| crystal | space group | functional | result |
|---|---|---|---|
| S1 Sn1 Zr3 | No. 62 | r2SCAN | stiffness coefficient c44 70.5 GPa; stiffness coefficient c55 66.6 GPa; stiffness coefficient c66 92.6 GPa |
| Cu1 In1 Se8 Ti4 | No. 160 | r2SCAN | stiffness coefficient c11 114 GPa; stiffness coefficient c12 58.9 GPa; stiffness coefficient c13 48.8 GPa; stiffness coefficient c33 129 GPa; stiffness coefficient c44 27.7 GPa; stiffness coefficient c14 5.9 GPa |
| Mn4InAlC2 | P-6m2 | r2SCAN | stiffness coefficient c11 250 GPa; stiffness coefficient c12 56.7 GPa; stiffness coefficient c13 109 GPa; stiffness coefficient c33 260 GPa; stiffness coefficient c44 84.9 GPa |
| Ga6 Ru1 Sr2 | No. 164 | r2SCAN | stiffness coefficient c11 75.8 GPa; stiffness coefficient c12 38.7 GPa; stiffness coefficient c13 48.3 GPa; stiffness coefficient c33 113 GPa; stiffness coefficient c44 40.7 GPa; stiffness coefficient c14 2.6 GPa |
| RuSi4P4 | P1 | r2SCAN | stiffness coefficient c11 223 GPa; stiffness coefficient c12 68.8 GPa; stiffness coefficient c13 90.1 GPa; stiffness coefficient c22 270 GPa; stiffness coefficient c23 51.6 GPa; stiffness coefficient c33 244 GPa |
| Ga3 N5 Sr3 | No. 2 | r2SCAN | stiffness coefficient c11 180 GPa; stiffness coefficient c12 75.1 GPa; stiffness coefficient c13 55.0 GPa; stiffness coefficient c22 166 GPa; stiffness coefficient c23 82.7 GPa; stiffness coefficient c33 169 GPa |
| Co4 Ta1 Ti3 | No. 166 | r2SCAN | stiffness coefficient c11 287 GPa; stiffness coefficient c12 125 GPa; stiffness coefficient c13 119 GPa; stiffness coefficient c33 293 GPa; stiffness coefficient c44 78.7 GPa; stiffness coefficient c14 -9.3 GPa |
| Cu2 Ni1 Sc4 Zn1 | No. 166 | r2SCAN | stiffness coefficient c11 162 GPa; stiffness coefficient c12 69.1 GPa; stiffness coefficient c13 57.2 GPa; stiffness coefficient c33 176 GPa; stiffness coefficient c44 42.7 GPa; stiffness coefficient c14 -7.8 GPa |
| Nb1 Pd1 Ti2 | No. 123 | r2SCAN | stiffness coefficient c11 205 GPa; stiffness coefficient c12 150 GPa; stiffness coefficient c13 112 GPa; stiffness coefficient c33 221 GPa; stiffness coefficient c44 65.2 GPa; stiffness coefficient c66 65.6 GPa |
| Mg1 O10 P2 Ti2 | No. 14 | r2SCAN | stiffness coefficient c46 4.6 GPa |
| Ca2Bi3 | Immm | r²SCAN+rVV10 | stiffness coefficient c11 62.8 GPa; stiffness coefficient c12 47.5 GPa; stiffness coefficient c13 26.3 GPa; stiffness coefficient c22 95.9 GPa; stiffness coefficient c23 5.4 GPa; stiffness coefficient c33 75.1 GPa |
| Co4 Si7 Zr4 | No. 139 | r2SCAN | stiffness coefficient c11 375 GPa; stiffness coefficient c12 120 GPa; stiffness coefficient c13 85.2 GPa; stiffness coefficient c33 367 GPa; stiffness coefficient c44 112 GPa; stiffness coefficient c66 140 GPa |
| Co4 In1 Y4 | No. 12 | r2SCAN | stiffness coefficient c44 36.3 GPa; stiffness coefficient c55 32.5 GPa; stiffness coefficient c66 42.7 GPa; stiffness coefficient c15 7.1 GPa; stiffness coefficient c25 4.4 GPa; stiffness coefficient c35 -3.5 GPa |
| Br1 O2 U1 | No. 63 | r²SCAN+rVV10 | stiffness coefficient c44 17.2 GPa; stiffness coefficient c55 21.4 GPa; stiffness coefficient c66 11.7 GPa |
| cubic Cr3B7O13I boracite | - | r²SCAN+U | stiffness coefficient c11 345 GPa; stiffness coefficient c12 77.0 GPa; stiffness coefficient c44 94.5 GPa |
| As1 N4 Sr8 | No. 12 | r²SCAN+rVV10 | stiffness coefficient c46 5.7 GPa |